Calculated properties

Q: What does r²SCAN give for monoclinic Ga26O3N21 in Pm (wavelength: 555, thickness: 200)?
A: The contrast of the reflectance between polarisations at 555 nm is 4 points.

Q: What does r²SCAN give for orthorhombic ZrO2 (zirconia) in Pnma?
A: The electronic permittivity is 4.69, the ionic permittivity is 12.6, the refractive index is 2.16, the birefringence is 0.083, the reflectance below the gap is 0.135 and the electronic polarisability is 4.72 Å³ per formula unit.
When ZrO2 (phase not stated) is measured, the electronic permittivity is 4.8 (from refractive index squared), the refractive index is 2.148 (at 633 nm, bulk) and the size of the birefringence is 0.07.